Simulation summary

r²SCAN run on F6 Ti1 Zn1 (R-3) finished: unit cell volume (hexagonal axes) = 310.1 Å³, number of atoms in the cell = 24
SevenNet-0 (machine-learned potential) run on tr3-CaSi2 finished: unit-cell volume (hexagonal axes, Z = 3) = 203.5 Å³
GGA-PBEsol run on Au2GeSb (R-3m) finished: volume of the conventional unit cell (hexagonal axes, 12 atoms) = 247.5 Å³, volume per atom = 20.63 Å³
r²SCAN run on Ca1 Cs1 O4 P1 (P2_1/m) finished: cell volume (14 atoms) = 240.7 Å³, volume per atom = 17.19 Å³
r²SCAN run on BaYGa2 (P4/mmm) finished: cell volume V (4 atoms) = 111.0 Å³, volume per atom = 27.76 Å³
r²SCAN run on Ba1 La1 Nb2 O7 (Imma) finished: unit cell volume = 631.4 Å³, number of atoms in the cell = 44, volume per atom = 14.35 Å³
r²SCAN run on Au1 I1 (F-43m) finished: volume of the unit cell = 268.9 Å³, number of formula units Z = 4, volume per atom = 33.61 Å³
SevenNet-0 (machine-learned potential) run on Co1 Cu1 Si2 Sr2 (P-4m2) finished: conventional cell volume = 144.3 Å³, number of atoms in the cell = 6